[r2SCAN+rVV10] Tl₃Sr₂NpS₆ in C2/m, monoclinic: hull distance = 43 meV atom⁻¹, cohesive energy = 4.30 eV/atom, calculated density = 6.10 g cm⁻³, energy of formation including the spin-orbit interaction = -1.415 eV/atom
[r2SCAN+rVV10] Li₂CaBr₄ in C2/m, monoclinic: hull distance = 21 meV atom⁻¹, cohesive energy = 3.58 eV/atom, calculated density = 3.21 g cm⁻³
[r2SCAN+rVV10] HgCdTe₂ in R3m, rhombohedral: hull distance = 4 meV atom⁻¹, cohesive energy = 2.10 eV/atom, calculated density = 6.80 g cm⁻³, energy of formation including the spin-orbit interaction = -0.340 eV/atom
[DFT (r2SCAN)] Tl2BaPaF8 in I-4m2: hull distance = 42 meV atom⁻¹, cohesive energy = 5.05 eV/atom, calculated density = 6.73 g cm⁻³, energy of formation including the spin-orbit interaction = -3.368 eV/atom
[r2SCAN+rVV10] C₁₀H₁₈N₂O₇Zn in P-1, triclinic: hull distance = 93 meV atom⁻¹, cohesive energy = 4.54 eV/atom, calculated density = 1.73 g cm⁻³
[r2SCAN+rVV10] C₂H₈CuMoN₂O₄ in P2₁/c, monoclinic: hull distance = 121 meV atom⁻¹, cohesive energy = 4.37 eV/atom, calculated density = 2.88 g cm⁻³
[r2SCAN+rVV10] C₁₆H₁₄N₂O₁₀ in P-1, triclinic: hull distance = 206 meV atom⁻¹, cohesive energy = 5.13 eV/atom, calculated density = 1.69 g cm⁻³
[DFT (r2SCAN)] KLiWO₄ in Cc, monoclinic: hull distance = 0.0 meV atom⁻¹, cohesive energy = 5.51 eV/atom, calculated density = 4.09 g cm⁻³, energy of formation including the spin-orbit interaction = -2.396 eV/atom
[DFT (r2SCAN)] Pd2PoO4 in I41/a: hull distance = 20 meV atom⁻¹, cohesive energy = 3.89 eV/atom, calculated density = 9.44 g cm⁻³, energy of formation including the spin-orbit interaction = -0.696 eV/atom
[r2SCAN+U+rVV10] KNaFe2Br8 in P-3: hull distance = 24 meV atom⁻¹, calculated density = 3.55 g cm⁻³
[r2SCAN+rVV10] Cm₂TeS₂ in P-3m1, trigonal: hull distance = 0.0 meV atom⁻¹, cohesive energy = 5.44 eV/atom, calculated density = 8.27 g cm⁻³, net magnetic moment = 0.00 μB per formula unit, energy of formation including the spin-orbit interaction = -2.019 eV/atom
[DFT (r2SCAN)] Ba5Si2N6 in P212121: hull distance = 1 meV atom⁻¹, cohesive energy = 4.80 eV/atom, calculated density = 5.60 g cm⁻³
[r2SCAN+rVV10] HgGa₂Te₂S₂ in C2, monoclinic: hull distance = 51 meV atom⁻¹, cohesive energy = 3.05 eV/atom, calculated density = 5.76 g cm⁻³, energy of formation including the spin-orbit interaction = -0.488 eV/atom
[r2SCAN+rVV10] C6H4Cu2N2S2 in Ama2: hull distance = 237 meV atom⁻¹, cohesive energy = 4.94 eV/atom, calculated density = 2.53 g cm⁻³
[DFT (r2SCAN)] Ca₃BN₃ in P4/mmm, tetragonal: hull distance = 0.0 meV atom⁻¹, cohesive energy = 5.10 eV/atom, calculated density = 2.82 g cm⁻³
[r2SCAN+U] Sm₄Mo₄O₁₁ in Pbam, orthorhombic (remark: 4f levels left out): hull distance = 154 meV atom⁻¹, calculated density = 7.55 g cm⁻³, total moment (4f moments not included) = 0.00 μB per formula unit
[DFT (r2SCAN)] Bi₇O₅F₁₁ in C2, monoclinic: hull distance = 0.0 meV atom⁻¹, cohesive energy = 3.93 eV/atom, calculated density = 8.49 g cm⁻³, energy of formation including the spin-orbit interaction = -2.040 eV/atom
[r2SCAN+U] CsRb₂UCl₆ in P2₁/c, monoclinic: hull distance = 27 meV atom⁻¹, calculated density = 3.33 g cm⁻³
[DFT (r2SCAN)] Y₂FeAl₃ in R-3m, rhombohedral: hull distance = 25 meV atom⁻¹, cohesive energy = 4.37 eV/atom, calculated density = 4.48 g cm⁻³
[DFT (r2SCAN)] PrCd₃P₃ in P6₃/mmc, hexagonal (remark: 4f levels left out): hull distance = 0.0 meV atom⁻¹, calculated density = 5.61 g cm⁻³
[DFT (r2SCAN)] HgRh₂S₄ in Fd-3m, cubic: hull distance = 0.0 meV atom⁻¹, cohesive energy = 3.85 eV/atom, calculated density = 6.67 g cm⁻³, energy of formation including the spin-orbit interaction = -0.550 eV/atom
[r2SCAN+U+rVV10] MnSbO₄ in Cmmm, orthorhombic: hull distance = 0.0 meV atom⁻¹, calculated density = 5.91 g cm⁻³, energy of formation including the spin-orbit interaction = -1.826 eV/atom
[DFT (r2SCAN)] CdBeSe₂ in Pna2₁, orthorhombic: hull distance = 26 meV atom⁻¹, cohesive energy = 3.31 eV/atom, calculated density = 5.22 g cm⁻³
[r2SCAN+rVV10] K₃Re₂NCl₁₀ in I4/mmm, tetragonal: hull distance = 2 meV atom⁻¹, cohesive energy = 3.75 eV/atom, calculated density = 3.45 g cm⁻³, energy of formation including the spin-orbit interaction = -1.449 eV/atom